Computed values

| compound | space group | case | functional | remark | result |
|---|---|---|---|---|---|
| CuNiTe4 | C2/m | - | r²SCAN | - | mean Cu Bader volume 13.8 Å^3; mean Ni Bader volume 12.7 Å^3; mean Te Bader volume 28.9 Å^3 |
| Cu1 Ga1 Sn1 Te4 | I-4 | - | LDA | - | volume per atom 30 Å³ per atom |
| BaAgTeF | P4/nmm | electrons | r2SCAN+SOC | - | (PF/τ)_max (300 K, abs(S) ≥ 100 μV/K) 2.2 ×10¹⁰ W/(m K² s); (PF/τ)_max (600 K, abs(S) ≥ 100 μV/K) 11 ×10¹⁰ W/(m K² s) |
| Cu2 Ga2 La1 Pt1 | Cmmm | - | r²SCAN | - | g(EF) 0.55 per eV per atom |
| trigonal lithium potassium sulfate | - | p-type transport | r2SCAN+SOC | - | Seebeck coefficient (1e+18 cm⁻³ doping, 600 K) 827 μV/K; Seebeck coefficient (1e+19 cm⁻³ doping, 600 K) 628 μV/K; Seebeck coefficient (1e+20 cm⁻³ doping, 600 K) 430 μV/K; Seebeck coefficient (1e+21 cm⁻³ doping, 600 K) 232 μV/K |
| C4 Nb1 Ta1 W2 | Pmmm | - | r²SCAN | - | volume per atom 11 Å³ per atom |
| F2 La1 S2 Sb1 | Pmn2_1 | biaxial ε∥ = +1.5%, (001) plane | HSE06 | - | calculated Eg^dir 2.486 eV |
| Fe1 Mg2 Mo1 O6 | P1 | - | r2SCAN+U | - | shear modulus 60.3 GPa; elastic modulus 158 GPa; Poisson coefficient 0.31; ρ 4.62 g/cm^3; bulk modulus −V(∂P/∂V) 139 GPa; universal anisotropic index 0.62 |
| Ca1 Sn1 | I4/mmm | - | r²SCAN | - | mean Ca Bader volume 15.5 Å^3; mean Sn Bader volume 40.4 Å^3 |
| calcium zirconium borate | R-3 | - | AFQMC on the volume (with the RPA's size correction) | - | B_AFQMC 118.7 GPa; AFQMC atomic volume 11.27 Å³ per atom; ΔV/V (AFQMC − DFT) -0.7 % |
| Cr1 Ir1 Ta1 Ti1 | F-43m | - | r²SCAN | - | real part of the dielectric function at 633 nm 4.2; ε″(633 nm) 47 |
| Ag1 Br6 Na1 Pu1 | P-31c | - | r2SCAN+rVV10 | - | effective density of states for holes at room temperature 1.8e+20 cm^-3; separation of the two highest valence bands in the VBM spin channel 0.00 eV; E_VBM − E_VBM(opposite spin) 0.10 eV |
| NbZn15 | P-6m2 | - | r²SCAN | - | mean Nb Bader volume 16.0 Å^3; mean Zn Bader volume 14.4 Å^3 |
| Au1 Pd1 Zr2 | Pmc2_1 | - | r²SCAN | - | plasma frequency 2.54 eV; Fermi velocity vF (rms) 2.31 ×10⁵ m/s; interconnect figure of merit ρλ 19.5 ×10⁻¹⁶ Ω m²; plasma frequency along the direction where it is lowest 2.43 eV; largest intraband plasma frequency 2.60 eV; ρλ product along the best axis 17.2 ×10⁻¹⁶ Ω m² |
| B4 Co4 Mg1 | P4_2/nmc | - | r²SCAN | - | ρ 6.23 g/cm^3 |
| LaPd5/diamond (100) Schottky contact | - | - | r²SCAN | - | interfacial energy 4.11 J/m^2 |
| calcium metasilicate-walstromite | - | interstitial O | HSE06 | further charges may be stable | (2+/+) defect level above the top of the valence band 0.49 eV; (2+/+) defect level below the bottom of the conduction band 6.11 eV; (+/0) defect level above the top of the valence band 1.08 eV; (+/0) defect level below the bottom of the conduction band 5.52 eV; (0/2-) defect level above the top of the valence band 3.11 eV; (0/2-) defect level below the bottom of the conduction band 3.50 eV |
| Y3Ir2 | R-3 | - | r²SCAN | - | density of states at the Fermi level with spin-orbit coupling 0.59 per eV per atom; SOC-corrected cohesive energy 5.81 eV/atom |
| Cu2 Hf1 Mg1 Se4 | I-4 | - | PET-OMAD-S (machine-learned potential) | - | volume per atom 23 Å³ per atom |
| Cu2 Pd5 Ti5 | C2/m | - | r²SCAN | - | main component Vzz of the EFG tensor at Cu 1.99 ×10²¹ V/m²; EFG asymmetry (Cu) 0.74; magnitude of CQ(Cu) 10.6 MHz; maximum copper nuclear quadrupole resonance (NQR) frequency 5.76 MHz |
| K5Sb2As2 | C2/m | - | r2SCAN+rVV10 | - | formation enthalpy -0.6 eV/atom |
| Al1 Au2 Sr2 | C2/m | - | r²SCAN | - | elastic tensor component C44 12.8 GPa; elastic tensor component C55 16.1 GPa; elastic tensor component C66 21.5 GPa; elastic tensor component C15 -5.4 GPa; elastic tensor component C25 0.2 GPa; elastic tensor component C35 -4.1 GPa |
| ordered Ta0.2Nb0.8Mo | P4/mmm | - | r²SCAN | - | formation enthalpy -0.1 eV/atom |
| defect chalcopyrite zinc gallium telluride | - | - | HSE06+SOC | - | Seebeck coefficient Sa of the undoped material at 900 K -163 μV/K; undoped c-axis Seebeck coefficient at 900 K -107 μV/K |